Calculated properties

Q: What does r²SCAN give for Mn3Ta2V [P4/mmm, tetragonal]?
A: The unit-cell volume is 79.98 Å³ and the number of atoms in the cell is 6.

Task: estimate the revPBE result for Ge3Si2Sn [I-4m2, tetragonal].
Answer: cell volume V 299.5 Å³ and number of formula units Z 2

Task: estimate the r²SCAN+rVV10 result for Cl4Li2Mg [Imma, orthorhombic].
Answer: unit cell volume (Z = 4) 553.6 Å³

Task: estimate the vdW-DF3-opt2 result for lithium iodate (LiIO3) [P6_3, hexagonal].
Answer: conventional cell volume (10 atoms) 128.6 Å³

Q: What does vdW-DF3-opt2 give for AlGaSc6Si4 [C2/m, monoclinic]?
A: The unit-cell volume is 444.0 Å³, the number of formula units Z is 2 and the volume per atom is 18.50 Å³.

Q: What does r²SCAN give for Ag2BLi6 [Fm-3m, cubic]?
A: The unit-cell volume is 566.4 Å³ and the number of formula units Z is 4.

Q: What does MACE-MPA-0 (machine-learned potential) give for AgLiO6Sb2 [R32, rhombohedral]?
A: The volume of the unit cell (hexagonal axes, 30 atoms) is 355.0 Å³.

Q: What does PET-OMAD-S (machine-learned potential) give for Ca3MgZn3 [Imm2, orthorhombic]?
A: The volume of the conventional unit cell (14 atoms) is 349.5 Å³.

Q: What does PET-OMAD-S (machine-learned potential) give for AsSeY2 [Pmmn, orthorhombic]?
A: The unit cell volume is 186.5 Å³ and the number of atoms in the cell is 8.

Q: What does r²SCAN+rVV10 give for InSnTe [R-3m, rhombohedral]?
A: The unit-cell volume (hexagonal axes) is 640.1 Å³ and the number of formula units Z is 6.

Q: What does r²SCAN0 give for Cs2Ca2PSb [P4mm]?
A: The unit cell volume is 234.3 Å³ and the number of atoms in the cell is 6.

Q: What does GGA-PBEsol give for Fe2NiRu [P4/mmm, tetragonal]?
A: The volume of the unit cell is 46.20 Å³ and the number of formula units Z is 1.